Simulation summary

SrCrZr₂N₄ [#63]
functional: r²SCAN
hull distance: 56 meV/atom
cohesive energy per atom: 5.92 eV per atom
density of states at the Fermi energy: 0.31 per eV per atom
Sommerfeld constant without mass enhancement: 5.92 mJ/(mol K²)
ρ: 5.98 g/cm^3

SrMnFeP₂ [#119]
functional: r²SCAN
hull distance: 53 meV/atom
cohesive energy per atom: 4.13 eV per atom
density of states at the Fermi energy: 0.29 per eV per atom
Sommerfeld constant without mass enhancement: 3.45 mJ/(mol K²)
ρ: 4.66 g/cm^3

Sr₃CaCuCo₃O₁₂ [#6]
functional: r2SCAN+U
hull distance: 103 meV/atom
density of states at the Fermi energy: 0.26 per eV per atom
Sommerfeld constant without mass enhancement: 12.2 mJ/(mol K²)
ρ: 5.51 g/cm^3

GaSn₂Bi [#122]
functional: r2SCAN+rVV10
hull distance: 52 meV/atom
cohesive energy per atom: 3.08 eV per atom
density of states at the Fermi energy: 0.09 per eV per atom
Sommerfeld constant without mass enhancement: 0.80 mJ/(mol K²)
ρ: 6.44 g/cm^3
DFT+SOC formation energy: 0.064 eV per atom

Sc₄Ni₂In₅ [#10]
functional: r²SCAN
hull distance: 10 meV/atom
cohesive energy per atom: 3.94 eV per atom
density of states at the Fermi energy: 0.55 per eV per atom
Sommerfeld constant without mass enhancement: 14.2 mJ/(mol K²)
ρ: 6.48 g/cm^3

Hf₂TiZn₆ [#191]
functional: r²SCAN
hull distance: 40 meV/atom
cohesive energy per atom: 3.17 eV per atom
density of states at the Fermi energy: 0.64 per eV per atom
Sommerfeld constant without mass enhancement: 13.59 mJ/(mol K²)
ρ: 9.17 g/cm^3
DFT+SOC formation energy: -0.250 eV per atom

YCo₆Si₄ [#187]
functional: r²SCAN
hull distance: 10 meV/atom
cohesive energy per atom: 5.16 eV per atom
density of states at the Fermi energy: 0.47 per eV per atom
Sommerfeld constant without mass enhancement: 12.1 mJ/(mol K²)
ρ: 6.93 g/cm^3

Sc₂Mg₃Ag₃ [#160]
functional: r²SCAN
hull distance: 3 meV/atom
cohesive energy per atom: 2.93 eV per atom
density of states at the Fermi energy: 0.67 per eV per atom
Sommerfeld constant without mass enhancement: 12.64 mJ/(mol K²)
ρ: 5.16 g/cm^3

Zr₂NbAu [#123]
functional: r²SCAN
hull distance: 40 meV/atom
cohesive energy per atom: 5.61 eV per atom
density of states at the Fermi energy: 0.94 per eV per atom
Sommerfeld constant without mass enhancement: 8.88 mJ/(mol K²)
ρ: 9.82 g/cm^3
DFT+SOC formation energy: -0.317 eV per atom

Pd3Ag8 [C2/m]
functional: r²SCAN
hull distance: 0.0 meV/atom
cohesive energy per atom: 3.28 eV per atom
density of states at the Fermi energy: 0.24 per eV per atom
Sommerfeld constant without mass enhancement: 6.3 mJ/(mol K²)
ρ: 10.8 g/cm^3

CrIrAl₂ [#225]
functional: r²SCAN
hull distance: 0.0 meV/atom
cohesive energy per atom: 5.14 eV per atom
density of states at the Fermi energy: 0.33 per eV per atom
Sommerfeld constant without mass enhancement: 3.12 mJ/(mol K²)
ρ: 9.01 g/cm^3
DFT+SOC formation energy: -0.681 eV per atom

VCoNiGa [I-4m2]
functional: r²SCAN
hull distance: 31 meV/atom
cohesive energy per atom: 4.51 eV per atom
density of states at the Fermi energy: 0.76 per eV per atom
Sommerfeld constant without mass enhancement: 7.20 mJ/(mol K²)
ρ: 8.26 g/cm^3

Sc₄RhPdCu₂ [#166]
functional: r²SCAN
hull distance: 8 meV/atom
cohesive energy per atom: 4.80 eV per atom
density of states at the Fermi energy: 0.58 per eV per atom
Sommerfeld constant without mass enhancement: 10.96 mJ/(mol K²)
ρ: 6.25 g/cm^3

La₂HfCo₉ [#166]
functional: r²SCAN
hull distance: 149 meV/atom
cohesive energy per atom: 4.69 eV per atom
density of states at the Fermi energy: 0.93 per eV per atom
Sommerfeld constant without mass enhancement: 26.2 mJ/(mol K²)
ρ: 9.25 g/cm^3
DFT+SOC formation energy: 0.038 eV per atom

CrNi₁₂In₃ [#123]
functional: r²SCAN
hull distance: 59 meV/atom
cohesive energy per atom: 4.18 eV per atom
density of states at the Fermi energy: 0.81 per eV per atom
Sommerfeld constant without mass enhancement: 30.4 mJ/(mol K²)
ρ: 9.37 g/cm^3

MnCuAl [#129]
functional: r²SCAN
hull distance: 68 meV/atom
cohesive energy per atom: 3.76 eV per atom
density of states at the Fermi energy: 0.38 per eV per atom
Sommerfeld constant without mass enhancement: 2.70 mJ/(mol K²)
ρ: 6.14 g/cm^3

Ti₃PdO [#221]
functional: r²SCAN
hull distance: 37 meV/atom
cohesive energy per atom: 5.59 eV per atom
density of states at the Fermi energy: 0.76 per eV per atom
Sommerfeld constant without mass enhancement: 8.95 mJ/(mol K²)
ρ: 6.49 g/cm^3

Y₃Ni₄Zn₄ [#71]
functional: r²SCAN
hull distance: 46 meV/atom
cohesive energy per atom: 3.73 eV per atom
density of states at the Fermi energy: 0.50 per eV per atom
Sommerfeld constant without mass enhancement: 13.0 mJ/(mol K²)
ρ: 6.86 g/cm^3

Ba2Pt3AuSb4 [P-4m2]
functional: r2SCAN+rVV10
hull distance: 18 meV/atom
cohesive energy per atom: 4.63 eV per atom
density of states at the Fermi energy: 0.49 per eV per atom
Sommerfeld constant without mass enhancement: 11.4 mJ/(mol K²)
ρ: 10.5 g/cm^3
DFT+SOC formation energy: -0.827 eV per atom

Sc₄TiNi₅ [#123]
functional: r²SCAN
hull distance: 21 meV/atom
cohesive energy per atom: 4.85 eV per atom
density of states at the Fermi energy: 0.78 per eV per atom
Sommerfeld constant without mass enhancement: 18.3 mJ/(mol K²)
ρ: 5.71 g/cm^3

HfMn₂Ni₉ [#123]
functional: r²SCAN
hull distance: 33 meV/atom
cohesive energy per atom: 4.83 eV per atom
density of states at the Fermi energy: 0.54 per eV per atom
Sommerfeld constant without mass enhancement: 15.2 mJ/(mol K²)
ρ: 9.66 g/cm^3
DFT+SOC formation energy: -0.270 eV per atom

BaLa2Ni9 [R-3m]
functional: r²SCAN
hull distance: 121 meV/atom
cohesive energy per atom: 4.41 eV per atom
density of states at the Fermi energy: 0.61 per eV per atom
Sommerfeld constant without mass enhancement: 17.4 mJ/(mol K²)
ρ: 8.49 g/cm^3

Ti₃PdPtIn₃ [#174]
functional: r²SCAN
hull distance: 12 meV/atom
cohesive energy per atom: 4.43 eV per atom
density of states at the Fermi energy: 0.39 per eV per atom
Sommerfeld constant without mass enhancement: 7.36 mJ/(mol K²)
ρ: 9.05 g/cm^3
DFT+SOC formation energy: -0.547 eV per atom

Y3GaTe2 [Immm]
functional: r2SCAN+rVV10
hull distance: 19 meV/atom
cohesive energy per atom: 4.85 eV per atom
density of states at the Fermi energy: 0.25 per eV per atom
Sommerfeld constant without mass enhancement: 3.54 mJ/(mol K²)
ρ: 5.84 g/cm^3
DFT+SOC formation energy: -1.331 eV per atom

NbNi2S3 [P21/m]
functional: r2SCAN+rVV10
hull distance: 114 meV/atom
cohesive energy per atom: 5.06 eV per atom
density of states at the Fermi energy: 0.52 per eV per atom
Sommerfeld constant without mass enhancement: 7.38 mJ/(mol K²)
ρ: 4.98 g/cm^3

Hf₄RuIr₃ [#139]
functional: r²SCAN
hull distance: 74 meV/atom
cohesive energy per atom: 7.57 eV per atom
density of states at the Fermi energy: 0.49 per eV per atom
Sommerfeld constant without mass enhancement: 9.28 mJ/(mol K²)
ρ: 16.64 g/cm^3
DFT+SOC formation energy: -0.938 eV per atom

Ca₂MgIn₃ [#69]
functional: r²SCAN
hull distance: 37 meV/atom
cohesive energy per atom: 2.65 eV per atom
density of states at the Fermi energy: 0.40 per eV per atom
Sommerfeld constant without mass enhancement: 5.70 mJ/(mol K²)
ρ: 4.63 g/cm^3

SrPdCu₄ [#187]
functional: r²SCAN
hull distance: 10 meV/atom
cohesive energy per atom: 3.77 eV per atom
density of states at the Fermi energy: 0.27 per eV per atom
Sommerfeld constant without mass enhancement: 3.84 mJ/(mol K²)
ρ: 7.66 g/cm^3

Mn₂CrSe₄ [#1]
functional: r²SCAN
hull distance: 136 meV/atom
cohesive energy per atom: 3.59 eV per atom
density of states at the Fermi energy: 0.10 per eV per atom
Sommerfeld constant without mass enhancement: 1.68 mJ/(mol K²)
ρ: 4.84 g/cm^3

La₇Rh₄Pt [#8]
functional: r²SCAN
hull distance: 24 meV/atom
cohesive energy per atom: 5.35 eV per atom
density of states at the Fermi energy: 0.67 per eV per atom
Sommerfeld constant without mass enhancement: 19.0 mJ/(mol K²)
ρ: 7.75 g/cm^3
DFT+SOC formation energy: -0.764 eV per atom

IrInGa₂ [#63]
functional: r²SCAN
hull distance: 29 meV/atom
cohesive energy per atom: 4.15 eV per atom
density of states at the Fermi energy: 0.29 per eV per atom
Sommerfeld constant without mass enhancement: 2.76 mJ/(mol K²)
ρ: 10.55 g/cm^3
DFT+SOC formation energy: -0.344 eV per atom

BaNiPdSb₂ [#119]
functional: r²SCAN
hull distance: 44 meV/atom
cohesive energy per atom: 3.87 eV per atom
density of states at the Fermi energy: 0.47 per eV per atom
Sommerfeld constant without mass enhancement: 5.50 mJ/(mol K²)
ρ: 7.55 g/cm^3
DFT+SOC formation energy: -0.687 eV per atom